Calculations on monoclinic Mo6InTe6 [C2/m, #12] with r2SCAN+rVV10 yield a basal spacing of the crystal of 7.46 angstrom and a shortest interatomic distance between layers of 3.94 angstrom.

Calculations on orthorhombic PtSrBa2 [Cmcm, #63] with r2SCAN+rVV10 yield a basal spacing of the crystal of 7.28 angstrom and a shortest interatomic distance between layers of 4.53 angstrom.